[DFT-HSE06] PbS0.622Se0.378 in #225, random alloy: computed gap bowing = 0.00 eV